Computed values

crystal & space group & functional & result \\
\hline
Cu$_5$In$_3$O$_4$ & C2/m & PBE+D4 & cell volume (Z = 2) 402.5 Å³ \\
CdP$_2$ & I4$_1$22 & PBEsol & unit cell volume 260.5 Å³; number of formula units Z 4 \\